Computed values

## amorphous C57Si32H11 at 2.362 g/cm³
r2SCAN+rVV10 results
remark: a learned potential made the glass
Young's modulus: 189.760 GPa
mean bond length: 1.809 angstrom
E_form: 0.337 eV atom⁻¹
pressure (−Tr(σ)/3): -1.926 GPa

## Ca5Te4Se in #71
r2SCAN+rVV10 results
vibrational Helmholtz free energy at 50 K: 24 meV/atom
vibrational Helmholtz free energy at 100 K: 18 meV/atom
vibrational Helmholtz free energy at 200 K: -6 meV/atom
vibrational Helmholtz free energy at 298 K: -41 meV/atom
vibrational Helmholtz free energy at 600 K: -193 meV/atom
vibrational Helmholtz free energy at 1000 K: -454 meV/atom

## Ag2ThF6 in #71
r2SCAN results
energy above the convex hull: 37 meV/atom
E_coh per atom: 4.84 eV atom⁻¹
crystallographic density D_x: 6.60 g/cm^3
SOC-corrected formation energy: -2.959 eV atom⁻¹

## MnGa12 in Im-3, (001) surface, 11.2 Å film
PBEsol results
surface energy σ: 0.80 J m⁻²

## La3InO6 in Cmc21, N on O's site, site 4a at 0 0.47 0.73
HSE06 results
remark: further charges may be stable
transition level ε(+2/+3) measured from the VBM: 1.11 eV
transition level ε(+2/+3) measured down from the CBM: 3.17 eV
transition level ε(+1/+2) measured from the VBM: 1.59 eV
transition level ε(+1/+2) measured down from the CBM: 2.69 eV
transition level ε(0/+1) measured from the VBM: 2.11 eV
transition level ε(0/+1) measured down from the CBM: 2.17 eV

## CoSI in C2/m
r2SCAN+rVV10 results
m_e* at 12° from c: 0.47 mₑ
effective electron mass in the b direction: 0.99 mₑ
effective electron mass at 12° to the a* axis: 2.1 mₑ

## Bi2Te in #164
HSE06 results
computed E_g (with SOC): 0.00 eV

## Cu2ZnGeSe2S2 (111) surface in #42, top layer a half layer of Zn, then Se, from the bulk band edges
HSE06 results
VBM depth below vacuum: 5.22 eV